First-principles data

formula; space group; case; functional; result
RuPdGa2(1 1 0) surface; P4/mmm, #123; 10.8 Å film; GGA-PBEsol; work function 4.87 eV
DyPtSn; P-62m, #189; -; r²SCAN; "mean Bader charge (Dy) 1.65 e; mean Bader charge (Pt) -1.72 e; mean Bader charge (Sn) 0.07 e"
ordered Cd0.6Zn0.4S; R3m, #160; -; GGA-PBEsol; "lowest optical phonon at the zone centre (negative if imaginary) 31.17 cm⁻¹; mean lattice thermal conductivity at 300 K 6.987 W/(m K); lattice thermal conductivity across the c axis at 300 K 7.647 W/(m K); mean lattice thermal conductivity at 300 K with a single isotope of each element 7.200 W/(m K)"
C16H4AgCl4N8; I4_1/a, #88; -; r²SCAN+rVV10; "states at the Fermi level per eV per atom of its element (Ag 4d) 0.31; states at the Fermi level per eV per atom of its element (C 2p) 0.098; states at the Fermi level per eV per atom of its element (N 2p) 0.31; states at the Fermi level per eV per atom of its element (H 1s) 0.00; states at the Fermi level per eV per atom of its element (Cl 3p) 0.065"